Calculated properties

Ba3AsN in P63/mmc was studied in r²SCAN+rVV10, where its conventional cell volume equals 298.0 Å³, its number of atoms in the cell equals 10 and its volume per atom equals 29.80 Å³.
Within PBEsol, NbFeSb in #216 is found to have a conventional cell volume of 204.1 Å³, a number of atoms in the cell of 12 and a volume per atom of 17.01 Å³.
Within LDA, Sn2PbSi5 in Cmm2 is found to have a conventional cell volume of 389.5 Å³ and a number of formula units Z of 2.
Within LDA, LaPd2Ga in #166 is found to have a conventional cell volume (hexagonal axes) of 234.8 Å³ and a number of formula units Z of 3.